DFT results

Q: What does r2SCAN+U give for Ac₂MnFeO₆ (No. 12)?
A: The density is 8.61 g cm⁻³.